SrPbSO6 (P312) was studied in r2SCAN, where its min. optical phonon freq. at Γ (imag. as negative) equals 64.59 cm-1.
VSnO2 (R-3m) was studied in HSE06, where its min. optical phonon freq. at Γ (imag. as negative) equals 59.30 cm-1.
Within r2SCAN, CdZnOS (P4/nmm) is found to have a min. optical phonon freq. at Γ (imag. as negative) of -150.2 cm-1.
Nb3V3C2N4 (P3m1) was studied in PBEsol, where its min. optical phonon freq. at Γ (imag. as negative) equals 83.22 cm-1.
MgCN2 (P6_3/mmc) (shear strain of +1.5% between the [1-100] and [11-20] directions) was studied in PBEsol, where its min. optical phonon freq. at Γ (imag. as negative) equals 30.17 cm-1, its lattice thermal conductivity at 300 K, averaged over x, y and z equals 18.79 W/mK, its lattice contribution to the thermal conductivity normal to the c axis at 300 K equals 19.48 W/mK and its average κ_L at 300 K (isotopically pure) equals 19.26 W/mK.
Within PBEsol, LiSnP (P6_3mc) is found to have a min. optical phonon freq. at Γ (imag. as negative) of 67.03 cm-1.
AlZn3 (R-3m) was studied in PET-OMat-S (machine-learned potential) (remark: doubtful: the cells may differ in a second way, such as a distortion that only some of them made, so their differences needn't come from the stated change), where its min. optical phonon freq. at Γ (imag. as negative) equals 95.49 cm-1.
LaAuSO2 (P2_1) was studied in PBEsol, where its min. optical phonon freq. at Γ (imag. as negative) equals 43.82 cm-1.
Within PBEsol, Zn2TiO4 (Imma) is found to have a min. optical phonon freq. at Γ (imag. as negative) of -34.41 cm-1.
Within HSE06, TiGa2Al3 (P-4m2) is found to have a min. optical phonon freq. at Γ (imag. as negative) of 88.73 cm-1.
Within PBEsol, ScWO4 (Cmmm) (at the lattice parameters of DyWO4) is found to have a min. optical phonon freq. at Γ (imag. as negative) of -43.15 cm-1.
Within PET-OMat-S+D3(BJ) (machine-learned potential), Li2HfCl6 (R-3) (-3% [11-20] uniaxial strain, lateral dimensions fixed) is found to have a min. optical phonon freq. at Γ (imag. as negative) of 88.55 cm-1.
ZnIn2GeN4 (I-42m) was studied in MACE-MPA-0+D3(BJ) (machine-learned potential), where its min. optical phonon freq. at Γ (imag. as negative) equals 123.1 cm-1.
Within HSE06, SrLaO4 (Cm) ((100) plane strained biaxially by +2.25%, remaining dimensions unchanged) is found to have a min. optical phonon freq. at Γ (imag. as negative) of -177.4 cm-1.
Within PBEsol, Ag2B2SeTe3 (C2) (-1.5% biaxial strain in the (001) plane) is found to have a min. optical phonon freq. at Γ (imag. as negative) of 31.19 cm-1.
Within PET-OMat-S (machine-learned potential), Co2N (Pnnm) (+3.6% shear strain between [010] and [100]) is found to have a min. optical phonon freq. at Γ (imag. as negative) of 109.2 cm-1.